## EuGdAgTe3 (P21/m), 155Gd Mössbauer spectrum
r2SCAN+rVV10 results
δ(Gd) relative to the SmPd3 source: 0.55 mm/s
electric quadrupole interaction parameter eQV_zz for gadolinium: -1.39 mm/s
zz component of the Gd electric-field-gradient tensor in its principal axis system: -3.17 ×10²¹ V/m²
ηQ(Gd): 0.47